DFT results

Formula, Space group, Functional, Bulk modulus [GPa]
orthorhombic Co4PtNiAl2, Cmmm, EAM (force field), 143
triclinic Er4Zr3O12, P-1, r2SCAN, 177
Ti2Fe4Al3, P-3m1, r2SCAN, 159
trigonal FeSnIrO6, P-31c, r2SCAN+U, 186
tetragonal LiAgSO4, I-4, PBEsol+D3, 50
Mn2V3O8, C2/m, r2SCAN, 152
orthorhombic Zr2Ni3Si5, Ibam, r2SCAN, 176
monoclinic Cu16In7VO32, C2, r2SCAN, 163
monoclinic Ta6NbW2, C2/m, r2SCAN, 218
cubic ScB3N4, P-43m, r2SCAN, 272
monoclinic BaSr3Zn2, C2/m, PBEsol, 15
orthorhombic K6MgAu8, Immm, r2SCAN+rVV10, 40
tetragonal Ag2CuVTe4, P-42m, r2SCAN+rVV10, 26
orthorhombic Y3Ru4Si12, Cmce, r2SCAN, 156
trigonal Zr2TiC3, P-3m1, r2SCAN, 237
SrRh2SiGe, I4mm, PET-MAD-S 1.6 (machine-learned potential), 82